Within r²SCAN, Mg<sub>2</sub>Rh<sub>4</sub>InGe (space group P4/mmm, #123) is found to have an energy above the convex hull of 0.0 meV atom⁻¹, a cohesive energy of 4.58 eV/atom, a DOS(E<sub>F</sub>) of 0.20 per eV per atom, a bare linear specific-heat coefficient γ<sub>b</sub> of 3.76 mJ/(mol K²) and a mass density of 9.15 g/cc.
Fe<sub>13</sub>Ge<sub>3</sub> (space group Pm-3m, #221) was studied in r2SCAN, harmonic, where its high-to-low edge ratio of the lowest-lying vibrational band gap at the r2SCAN level (1 if no gap opens) equals 1, its DFT-r2SCAN zero point energy equals 37.3 meV atom⁻¹ and its vib. entropy (298 K, r2SCAN) equals 461 J/(mol K).
Within r²SCAN, FeGeOS (space group Pca2<sub>1</sub>, #29) is found to have a vibrational entropy at 50 K of 14.4 J/(mol K), a vibrational entropy at 100 K of 40.0 J/(mol K), a vibrational entropy at 200 K of 84.8 J/(mol K), a vibrational entropy at 298 K of 118.0 J/(mol K), a vibrational entropy at 600 K of 183.2 J/(mol K) and a vibrational entropy at 1000 K of 232.8 J/(mol K).
Within r²SCAN, DyPd2Ge (dysprosium palladium germanide) (space group Pnma) is found to have an energy above the convex hull of 0.0 meV atom⁻¹, a DOS(E<sub>F</sub>) of 0.32 per eV per atom, a bare linear specific-heat coefficient γ<sub>b</sub> of 3.00 mJ/(mol K²) and a mass density of 10.28 g/cc.
a-C-H-Si (26 at.% H and 13 at.% Si, balance C, mass density 2.072 g cm⁻³) was studied in r2SCAN+rVV10 (remark: a learned potential made the glass), where its vibrational entropy at room temperature equals 0.864 k_B per atom and its ZPVE equals 183 meV atom⁻¹.
zinc diselenite (ZnSe<sub>2</sub>O<sub>5</sub>) (space group Pbcn, #60) was studied in r²SCAN, where its heat capacity at 50 K and constant volume equals 32.8 J/(mol K), its heat capacity at 100 K and constant volume equals 77.6 J/(mol K), its heat capacity at 200 K and constant volume equals 128.0 J/(mol K), its heat capacity at 298 K and constant volume equals 154.4 J/(mol K), its heat capacity at 600 K and constant volume equals 184.8 J/(mol K) and its heat capacity at 1000 K and constant volume equals 193.6 J/(mol K).
orthorhombic TiNiSi (space group Pnma) was studied in r²SCAN, where its heat capacity at 50 K and constant volume equals 6.6 J/(mol K), its heat capacity at 100 K and constant volume equals 27.9 J/(mol K), its heat capacity at 200 K and constant volume equals 54.3 J/(mol K), its heat capacity at 298 K and constant volume equals 64.2 J/(mol K), its heat capacity at 600 K and constant volume equals 72.0 J/(mol K) and its heat capacity at 1000 K and constant volume equals 73.8 J/(mol K).
Within r2SCAN, harmonic, ordered ZnTe<sub>0.25</sub>Se<sub>0.75</sub> (space group R3m, #160) is found to have a high-to-low edge ratio of the lowest-lying vibrational band gap at the r2SCAN level (1 if no gap opens) of 1, a DFT-r2SCAN zero point energy of 27.0 meV atom⁻¹ and a vib. entropy (298 K, r2SCAN) of 75.2 J/(mol K).
Within PBEsol+DMFT, ordered TaMo<sub>0.5</sub>W<sub>0.5</sub>SiC<sub>3</sub> (space group Cm, #8) is found to have a γ of 6.294 mJ/(mol K²).
Hf2MnFe3 (space group P63/mmc) was studied in r²SCAN, where its energy above the convex hull equals 34 meV atom⁻¹, its cohesive energy equals 5.20 eV/atom, its DOS(E<sub>F</sub>) equals 0.39 per eV per atom, its bare linear specific-heat coefficient γ<sub>b</sub> equals 5.52 mJ/(mol K²), its mass density equals 10.94 g/cc and its DFT+SOC formation energy equals -0.210 eV/atom.
SrGa<sub>2</sub>Se<sub>2</sub>S<sub>2</sub> (space group Cccm, #66) was studied in r2SCAN+rVV10, where its vibrational entropy at 50 K equals 29.4 J/(mol K), its vibrational entropy at 100 K equals 84.7 J/(mol K), its vibrational entropy at 200 K equals 174.3 J/(mol K), its vibrational entropy at 298 K equals 236.6 J/(mol K), its vibrational entropy at 600 K equals 353.5 J/(mol K) and its vibrational entropy at 1000 K equals 441.7 J/(mol K).
Sc<sub>2</sub>Pd<sub>8</sub>Te (space group P4/mmm, #123) was studied in r²SCAN, where its energy above the convex hull equals 0.0 meV atom⁻¹, its cohesive energy equals 4.66 eV/atom, its DOS(E<sub>F</sub>) equals 0.27 per eV per atom, its bare linear specific-heat coefficient γ<sub>b</sub> equals 6.9 mJ/(mol K²), its mass density equals 9.65 g/cc and its DFT+SOC formation energy equals -0.734 eV/atom.
Within r²SCAN, YAu<sub>2</sub>Sn (space group Fm-3m, #225) is found to have an energy above the convex hull of 55 meV atom⁻¹, a cohesive energy of 4.26 eV/atom, a DOS(E<sub>F</sub>) of 0.31 per eV per atom, a bare linear specific-heat coefficient γ<sub>b</sub> of 2.92 mJ/(mol K²), a mass density of 11.65 g/cc and a DFT+SOC formation energy of -0.700 eV/atom.
LiMgPdSn-type VFeCoAl was studied in r²SCAN, where its energy above the convex hull equals 11 meV atom⁻¹, its cohesive energy equals 4.75 eV/atom, its DOS(E<sub>F</sub>) equals 0.35 per eV per atom, its bare linear specific-heat coefficient γ<sub>b</sub> equals 3.28 mJ/(mol K²) and its mass density equals 6.80 g/cc.
Within PBEsol+DMFT, LuNi<sub>4</sub>Ge (space group F-43m, #216) is found to have a γ of 14.022 mJ/(mol K²).
Ti<sub>3</sub>Nb (space group P6<sub>3</sub>/mmc, #194) was studied in r²SCAN, where its energy above the convex hull equals 94 meV atom⁻¹, its cohesive energy equals 5.03 eV/atom, its DOS(E<sub>F</sub>) equals 1.66 per eV per atom, its bare linear specific-heat coefficient γ<sub>b</sub> equals 15.64 mJ/(mol K²) and its mass density equals 5.60 g/cc. Measurements on Ti0.75Nb0.25 (alloy) find a Sommerfeld coefficient of 8.4 mJ/(mol K²) (low-temperature specific heat).
gold monofluoride (AuF) (space group P2<sub>1</sub>/m, #11) was studied in r2SCAN+rVV10, where its heat capacity at 50 K and constant volume equals 14.4 J/(mol K), its heat capacity at 100 K and constant volume equals 27.4 J/(mol K), its heat capacity at 200 K and constant volume equals 40.4 J/(mol K), its heat capacity at 298 K and constant volume equals 45.0 J/(mol K), its heat capacity at 600 K and constant volume equals 48.6 J/(mol K) and its heat capacity at 1000 K and constant volume equals 49.4 J/(mol K).
Within r²SCAN, Mg<sub>16</sub>CuAl<sub>12</sub> (space group Cm, #8) is found to have an energy above the convex hull of 22 meV atom⁻¹, a cohesive energy of 2.58 eV/atom, a DOS(E<sub>F</sub>) of 0.30 per eV per atom, a bare linear specific-heat coefficient γ<sub>b</sub> of 20.3 mJ/(mol K²) and a mass density of 2.30 g/cc.
Within r2SCAN, harmonic, copper barium tin sulfide (BaCu<sub>2</sub>SnS<sub>4</sub>) (space group P3<sub>1</sub>21, #152) is found to have a high-to-low edge ratio of the lowest-lying vibrational band gap at the r2SCAN level (1 if no gap opens) of 1.09, a DFT-r2SCAN zero point energy of 32.3 meV atom⁻¹ and a vib. entropy (298 K, r2SCAN) of 278.4 J/(mol K).
Within r²SCAN, Gd<sub>2</sub>B<sub>3</sub>C<sub>2</sub> (space group Cmmm, #65) is found to have an energy above the convex hull of 0.0 meV atom⁻¹, a cohesive energy of 6.53 eV/atom, a DOS(E<sub>F</sub>) of 0.23 per eV per atom, a bare linear specific-heat coefficient γ<sub>b</sub> of 3.78 mJ/(mol K²) and a mass density of 7.07 g/cc.
Within r²SCAN, Y12Ni6Ga (space group Im-3) is found to have an energy above the convex hull of 6 meV atom⁻¹, a cohesive energy of 4.55 eV/atom, a DOS(E<sub>F</sub>) of 0.90 per eV per atom, a bare linear specific-heat coefficient γ<sub>b</sub> of 40.5 mJ/(mol K²) and a mass density of 5.46 g/cc.
Within PBEsol+DMFT, Nb2Fe (space group I4/mmm) is found to have a γ of 13.143 mJ/(mol K²).
Cu<sub>8</sub>Zn<sub>2</sub>Ga (space group Immm, #71) was studied in r²SCAN, where its energy above the convex hull equals 81 meV atom⁻¹, its cohesive energy equals 3.37 eV/atom, its DOS(E<sub>F</sub>) equals 0.31 per eV per atom, its bare linear specific-heat coefficient γ<sub>b</sub> equals 8.1 mJ/(mol K²) and its mass density equals 8.42 g/cc.
Within r²SCAN, WMo2Ga8 (space group C2/m) is found to have an energy above the convex hull of 84 meV atom⁻¹, a cohesive energy of 3.89 eV/atom, a DOS(E<sub>F</sub>) of 0.06 per eV per atom, a bare linear specific-heat coefficient γ<sub>b</sub> of 1.6 mJ/(mol K²), a mass density of 9.37 g/cc and a DFT+SOC formation energy of -0.069 eV/atom.